First-principles data

crystal	space group	case	functional	result
strontium rhodium silicide Sr3Rh7Si2	R-3m	-	DFT (r2SCAN)	formation energy -0.63 eV per atom
C4H16In2N2S7Sb2	C2/c	-	r²SCAN+rVV10	electron mass within layers 1.4 m_e; electron density of states mass 4.0 m_e; effective density of conduction states at 300 K 2e+20 per cm³; distance to the next conduction band 0.00 eV; hole mass 3.2 m_e; hole mass within layers 3.0 m_e
W-Pd compound WPd2	Immm	-	DFT (r2SCAN)	elastic constant (C44) 159 GPa; elastic constant (C55) 69.7 GPa; elastic constant (C66) 146 GPa
WMgSrBaO6	F-43m	-	hybrid DFT (HSE06)	calculated band gap 4.33 eV
La3Ir7Ga2	R-3m	-	DFT (r2SCAN)	elastic constant (C11) 296 GPa; elastic constant (C12) 127 GPa; elastic constant (C13) 133 GPa; elastic constant (C33) 299 GPa; elastic constant (C44) 62.3 GPa; elastic constant (C14) 8.9 GPa
Sc-Zr-Fe-Cu compound ScZrFeCu	F-43m	-	DFT (r2SCAN)	absorption of a small sphere in water (400 to 700 nm) 19 μm²/μm³; absorption of a small sphere in water (700 to 1350 nm) 6.4 μm²/μm³
tungsten telluride WTe2	P-6m2	-	r²SCAN+rVV10 shifted to the HSE06 gap	refractive index at 589 nm (across c) 4.92; refractive index at 589 nm (along c) 3.64
NaY(PO4)F	C2/m	Mg on Na's site, in the growth that favours it most	r²SCAN with HSE06 band edges	formation energy with Fermi level in mid gap 1.20 eV
CuAs2Se	P3m1	-	DFT (LDA)	elastic constant C13 42.26 GPa; elastic constant C33 103.5 GPa; elastic constant C44 25.18 GPa; Poisson's ratio (Hill average) 0.309
CaLaMnRuO6	Pc	-	DFT (r2SCAN)	Curie Weiss temperature -526 K; exchange stiffness 3.5 pJ/m
Zr4Au3In	P4/mmm	-	DFT (r2SCAN)	nearest neighbours (Zr–Au) 2.99 Å; nearest neighbours (Zr–In) 3.07 Å
ZnS	P3m1	-	r²SCAN shifted to the HSE06 gap	onset of direct absorption at 1 per μm 3.42 eV; calculated onset above band gap 0.03 eV; onset of direct absorption at 10 per μm 4.61 eV; direct absorption at 589 nm 0.00 per μm; efficiency of an ideal solar cell 0.5 μm thick by direct absorption 1.6 %
W5Si2	P4/mmm	-	DFT (r2SCAN)	density 15.59 g/cm³; energy above competing phases 13 meV/atom; cohesive energy 7.15 eV/atom; states at Fermi level 0.32 per eV per atom
Nb4Cu3Rh	Pmmm	-	hybrid DFT (HSE06)	formation energy -0.05 eV per atom
Ag2SrSiSe4	I222	-	r²SCAN+rVV10 shifted to the HSE06 gap	refractive index at 589 nm (along a) 2.97; refractive index at 589 nm (along b) 2.89; refractive index at 589 nm (along c) 2.66
phosphorene/PtSeTe bilayer	-	-	r²SCAN+rVV10	binding energy 18.18 meV/Å²; spacing 3.579 Å; interface dipole 0.133 eV
yttrium vanadium oxide YVO3	Pnma	vanadium–yttrium anti-site defect pair, charge: 0	r²SCAN+U	energy to exchange two nearby atoms 2.72 eV
Y-Mg-Ga compound YMg14Ga	P-6m2	-	DFT (r2SCAN)	permittivity at 633 nm (ε1) -26; permittivity at 633 nm (ε2) 15
Ba2OSe	Pmmn	-	r²SCAN+rVV10	shear modulus 17 GPa; Young's modulus 45 GPa
Nb-Ru compound NbRu2	P63/mmc	on the lattice of MoRu2	DFT (PBEsol)	resistivity from phonons at 300 K (in the basal plane) 21.54 μΩ cm; resistivity from phonons at 300 K (along c) 33.48 μΩ cm; electron-phonon coupling constant λ 0.953; electrons' mean free path at 300 K 3.155 nm
Mn-Pt-Zn compound MnPt3Zn	C2/c	-	DFT (r2SCAN)	states at Fermi level with spin-orbit coupling 0.46 per eV per atom; cohesive energy with spin-orbit coupling 4.54 eV/atom
Cu-Ag-Zn compound CuAg2Zn9	P-1	-	DFT (r2SCAN)	mean Bader charge (Cu) -0.18 e; mean Bader charge (Ag) -0.29 e; mean Bader charge (Zn) 0.08 e
yttrium nickel germanide Y3Ni2Ge4	C2/m	-	DFT (r2SCAN)	resistivity times mean free path along worst axis 44.6 ×10⁻¹⁶ Ω m²
lithium magnesium silicide Li2Mg3Si2	R3m	element: Li	r²SCAN, harmonic	root-mean-square displacement of Li along one axis at 298 K by r2SCAN 0.150 Å